Simulation summary

When Yb_Ta in amorphous tantalum-oxygen (28.6 at.% Ta and 71.4 at.% O) (averaged over sites) is calculated with DFT-HSE06 (remark: this method missed its lab check; a learned potential made the glass), the vertical trap level above the valence band edge for q = -1 → -2 is 3.20 eV, the unrelaxed charge transition level, energy below E_CBM, -1 → -2 in the -1 geometry is 1.69 eV, the vertical trap level above the valence band edge for q = -3 → -2 is 4.14 eV and the unrelaxed charge transition level, energy below E_CBM, -3 → -2 in the -3 geometry is 0.74 eV.
We ran DFT-r2SCAN on PdLi2O3 (space group C2/m) and found that its energy above hull (E_hull) is 0.0 meV per atom, its atomisation energy per atom is 4.07 eV atom⁻¹ and its density is 5.18 g/cm^3.
We ran rev-vdW-DF2 on TiZrHfN3 (space group C2) and found that its density of electronic states g(E) within roughly 0.4 eV on either side of the Fermi level is 0.400 states/eV per atom.
We ran r²SCAN+U on Ce2BaO4 (space group Pnma) and found that its nearest-neighbour Ce–O distance is 2.34 Å and its nearest-neighbour Ba–O distance is 2.79 Å.
When the Mössbauer hyperfine parameters of 99Ru in RuMn3Ti2 (space group P6_3/mmc) is calculated with DFT-r2SCAN, the Ru isomer shift relative to Ru metal is 0.22 mm/s, the eQV_zz(Ru) is -0.24 mm/s, the electric field gradient (EFG) Vzz at ruthenium nuclei is -3.13 ×10²¹ V/m² and the EFG asymmetry parameter η at the Ru site is 0.17.
We ran DFT-r2SCAN on Ga3Sr3N5 (space group P-1) and found that its Sr a-axis RMS displacement at 298 K is 0.093 Å, its √⟨u_b²⟩ of Sr at 298 K is 0.094 Å, its root-mean-square displacement of strontium along the c axis at 298 K is 0.084 Å, its Ga a-axis RMS displacement at 298 K is 0.070 Å, its √⟨u_b²⟩ of Ga at 298 K is 0.072 Å and its root-mean-square displacement of gallium along the c axis at 298 K is 0.070 Å.
We ran DFT-r2SCAN on Ni7Mg2 (space group C2/m) and found that its magnetic moment per atom is 0.3 μB/atom.
When ordered SiSe1.5S0.5 (space group C2) is calculated with LAK (remark: doubtful: it includes the strain energy of another functional's geometry), the excess enthalpy over a mechanical mixture of I-42d SiS2 and I-42d SiSe2 is 6.596 meV per atom.
We ran r²SCAN+rVV10 on C12H12BiBr3N2 (space group P-1) and found that its electron effective mass m* is 1.90 m0.
We ran r²SCAN+rVV10 on Cu (111) deposited on Ga2O3 (01−12) (corundum structure) and found that its interlayer distance at the interface is 1.93 Å.
When GaCd2LiS4 (space group I-42m) (-1.5% (001) biaxial strain) is calculated with DFT-r2SCAN, the lowest zone-centre optic mode frequency (negative when imaginary) is 67.90 cm^-1.
We ran revM11 on SrMgSi (space group Pnma) (-1% uniaxial strain along [100]) (remark: doubtful) and found that its calculated energy gap is 4.2 eV.
When Ta6O13 (space group C2/m) is calculated with DFT-r2SCAN, the C11 is 234 GPa, the C12 is 148 GPa, the C13 is 109 GPa, the C22 is 436 GPa, the C23 is 103 GPa and the C33 is 405 GPa.
We ran r²SCAN with HSE06 band edges on C_O in magnesium peroxide (space group Pa-3) and found that its N_unpaired (q = +2) is 0.00, its N_unpaired (q = +1) is 1, its N_unpaired (q = 0) is 0.00, its N_unpaired (q = -1) is 1 and its N_unpaired (q = -2) is 0.00.
When IrY4Ge8 (space group Pmm2) is calculated with DFT-r2SCAN, the wavelength of the dip in R(λ) is 510 nm and the reflectance at the dip is 45 %.
When PaInTl2Cl8 (space group P2/m) is calculated with r²SCAN+rVV10, the n(Pa 6d) per atom summed over filled states is 2.5, the n(Pa 5f) per atom summed over filled states is 1.6, the occupied Pa 5f band center relative to the valence band maximum is -2.90 eV, the n(Cl 3p) per atom summed over filled states is 5.3 and the occupied Cl 3p band center relative to the valence band maximum is -2.91 eV.